According to r2SCAN+D3(BJ), C₆H₈N₂O₂ (P2₁/c) has a cell volume V of 303.7 Å³ and a number of formula units Z of 2. At the HSE06 level, K6Si2H5S4F (P21) shows a cell volume V of 828.0 Å³ and a number of formula units Z of 2.